First-principles data

crystal & space group & case & theory & result \\
\hline
Np4SO3 & Pm-3m & Br_S center, 1 of 4 replaced & r²SCAN & net spin moment of the cell 62.02 μB; largest spin moment on one atom 3.862 μB \\
SrNb6O16 & Amm2 & - & HSE & computed least direct gap 3.79 eV; computed band gap with spin-orbit coupling 3.13 eV \\
CrRhPt & I4mm & - & r²SCAN & wavelength (dip in reflectance) 420 nm; reflectance (dip in reflectance) 63 % \\
monoclinic NaSbS2 & C2/c & - & r²SCAN & elastic constant (C11) 43.2 GPa; elastic constant (C12) 15.9 GPa; elastic constant (C13) 23.4 GPa; elastic constant (C22) 35.1 GPa; elastic constant (C23) 7.9 GPa; elastic constant (C33) 82.0 GPa \\